Calculated properties

Formula, Symmetry, Case, Theory, Isomer shift (IS) at the Sn site relative to CaSnO₃ or SnO₂ [mm/s], Sn quadrupole splitting [mm/s], Vzz at the Sn nucleus [×10²¹ V/m²], tin electric field gradient (EFG) asymmetry parameter
Cr3SnS8, R-3m, 119Sn Mössbauer spectrum, r²SCAN, 1.31, 0.36, -4.30, 0.00
Sc3Sn, I4/mmm, 119Sn Mössbauer spectrum, r²SCAN, 1.63, -0.61, 7.38, 0.00
SnNb(PO₄)₃, "R3c, #161", tin-119 Mössbauer spectra, r²SCAN, -0.46, -0.09, 1.05, 0.00